{"formula": "NH4La(C2O4)(SO4)·H2O", "sg": "P21/c", "xc": "HSE06", "theoretical minimum direct band gap [eV]": 5.24, "theoretical band gap with SOC [eV]": 5.24}
{"formula": "RhPd4Pt4", "sg": "I4/mmm", "xc": "r²SCAN", "compression modulus [GPa]": 222}
{"formula": "Nb2FeAu", "sg": "P4/mmm", "xc": "r²SCAN", "net magnetic moment μ [μB/atom]": 0.00}
{"formula": "rhombohedral AlGa8Pt6", "sg": "R-3, rhombohedral", "xc": "r²SCAN", "reflectivity at 450 nm [%]": 51, "reflectivity at 550 nm [%]": 47, "reflectivity at 633 nm [%]": 46, "reflectivity at 650 nm [%]": 45}
{"formula": "CuScTe2", "sg": "C2/m", "xc": "r2SCAN+rVV10", "rms displacement of Cu along the a axis at 298 K [Å]": 0.132, "RMS atomic displacement (Cu, b axis, 298 K) [Å]": 0.123, "u_rms of Cu along c at 298 K [Å]": 0.121, "rms displacement of Sc along the a axis at 298 K [Å]": 0.106, "RMS atomic displacement (Sc, b axis, 298 K) [Å]": 0.100, "u_rms of Sc along c at 298 K [Å]": 0.106}
{"formula": "MgZr2", "sg": "R-3m", "xc": "PBEsol", "E_form [eV per atom]": 0.04}
{"formula": "orthorhombic CsPbBr3", "sg": "Pnma", "xc": "r2SCAN+rVV10", "theoretical VBM–CBM gap [eV]": 3.24}
{"formula": "Fm-3m HfC(100) on Amm2 BaTiO3(100)", "xc": "r2SCAN+rVV10", "minimum interfacial distance [Å]": 2.03, "interface dipole barrier [eV]": -0.114}
{"formula": "tetragonal CdSb2Si", "sg": "I-42d, tetragonal", "xc": "Boltzmann equation in r2SCAN+rVV10", "wave-like tunneling fraction of the lattice thermal conductivity at 300 K from the Boltzmann transport equation with r2SCAN [%]": 1.72, "κL anisotropy (max/min) at 300 K from the r²SCAN phonon BTE": 1.09, "lowest directional κL at 300 K (r2SCAN, phonon BTE) [W/(m·K)]": 5.45, "average phonon broadening relative to mode frequency at 300 K from the BTE with the r2SCAN functional [%]": 1.01, "directionally averaged lattice thermal conductivity κL at 300 K from the r2SCAN phonon BTE [W/(m·K)]": 5.79, "average lattice thermal conductivity at 300 K for a grain size of 20 nm (r2SCAN+rVV10) [W/(m·K)]": 1.51}
{"formula": "Fe2Ti3Sn(PO4)6", "sg": "P1", "xc": "r2SCAN+U shifted to the HSE06 gap", "theoretical absorption onset energy minus bandgap [eV]": 0.01, "direct-transition absorption onset at α = 10 × 10⁴ cm⁻¹ [eV]": 1.42, "direct optical absorption coefficient α at λ = 589 nm [per μm]": 0.00, "η_max of an ideal 0.5 μm thick solar cell (direct transitions only) [%]": 13.3}
{"formula": "orthorhombic Br2ILa", "sg": "Cmcm, orthorhombic", "xc": "r2SCAN+rVV10", "E_form [eV per atom]": -2.11}
{"formula": "benitoite-type BaO9Si4", "case": "V_Ba× center, Ba-rich", "xc": "r²SCAN", "formation energy of the unrelaxed defect [eV]": 11.84, "change in total magnetization [μ_B]": 0.0}
{"formula": "tetragonal Al5Au2Mn9", "sg": "P4mm, tetragonal", "xc": "r²SCAN", "density ρ [g cm⁻³]": 7.41, "decomposition energy (negative if stable) [meV atom⁻¹]": 97, "cohesive energy [eV per atom]": 3.60, "DOS at EF [per eV per atom]": 0.48}
{"formula": "cubic CeEuF6", "sg": "Fm-3m, cubic", "xc": "r²SCAN", "net magnetic moment μ [μB/atom]": 0.88}
{"formula": "P-43m Cu3TaSe4(110)/P42/mnm SnO2(100)", "xc": "r2SCAN+rVV10 with HSE06 band edges", "band offset VBM(Cu3TaSe4) − VBM(SnO2) [eV]": 2.79, "band offset CBM(Cu3TaSe4) − CBM(SnO2) [eV]": 2.34}
{"formula": "orthorhombic Ag3Sr2Zn5", "sg": "Ibam, orthorhombic", "xc": "r²SCAN", "unscreened free-electron (Drude) plasma energy [eV]": 4.44, "smallest principal value of unscreened ħω_p [eV]": 3.97, "lowest plasmon energy [eV]": 8.84, "−ε1/ε2 at 633 nm": 1.5, "total solar absorptance of an opaque surface [%]": 22, "daylight transmission at 10 nm thickness [%]": 34}